We ran DFT (r2SCAN) on orthorhombic Nb₃CSb [Cmcm] and found that its intraband plasma frequency is 3.58 eV, its rms Fermi velocity ⟨v_F²⟩^(1/2) is 4.06 ×10⁵ m/s, its ρ·λ is 16.4 ×10⁻¹⁶ Ω m², its ωp,min is 3.03 eV, its largest intraband plasma frequency is 3.99 eV and its ρλ product along the best axis is 13.5 ×10⁻¹⁶ Ω m².
We ran DFT (PBEsol) on rhombohedral ordered Mg₀.₈Hg₀.₂S [R3̄m] and found that its effective mass of electrons is 0.37 m_0.
We ran hybrid DFT (HSE06) on K4ThSe4 [C2/m] and found that its calculated direct band gap is 2.722 eV, its G_Hill is 9.74 GPa, its Young's modulus (Voigt–Reuss–Hill average) is 24.94 GPa, its Poisson's ratio (Hill) is 0.280, its longitudinal sound speed in the polycrystalline material is 3.029 km s⁻¹ and its polycrystalline transverse sound velocity is 1.675 km s⁻¹.
When K6Be4O(CO3)6 [R-3] is calculated with DFT (r2SCAN), the E_hull is 0.0 meV per atom, the cohesive energy is 5.51 eV per atom and the density is 2.17 g/cm3.
We ran DFT (r2SCAN) on tetragonal BaMg₂Zn₄ [I4/mmm] and found that its average volume per atom is 21 Å3/atom.
We ran DFT (r2SCAN) on orthorhombic Y₃Ni₆Sn₅ [Immm] and found that its ρλ product along the least favorable axis is 19.4 ×10⁻¹⁶ Ω m².
When Fe2Se3S [Pm] is calculated with DFT (r2SCAN), the average volume of iron atoms by Bader partitioning is 10.0 Å3, the average volume of selenium atoms by Bader partitioning is 18.9 Å3 and the average volume of sulfur atoms by Bader partitioning is 17.6 Å3.
When In2S2Se [R-3m] is calculated with r2SCAN+D3(BJ), the effective mass of electrons is 0.25 m_0.
When bismuth niobate (010) covered by yttrium dihydride (110) is calculated with r2SCAN+rVV10 with HSE06 band edges (remark: this method failed a lab check: a barrier's change between two metals on one substrate), the p-type barrier height is 3.28 eV.
When ZnGeSb2 [P21/m] is calculated with r2SCAN+rVV10, the density is 5.61 g/cm3, the formation energy with respect to competing phases is 53 meV per atom, the cohesive energy is 2.82 eV per atom and the DOS at the Fermi level is 0.02 per eV per atom.
We ran hybrid DFT (HSE06) on Th3P4-type La₃Te₄ and found that its formation energy from the elements is -1.8 eV per atom.
We ran HSE06 with spin–orbit coupling on monoclinic ordered MgGeAs₁.₅P₀.₅ [C2] and found that its intrinsic σ/τ at 900 K is 8.3e-05 ×10¹⁸ per Ω m s.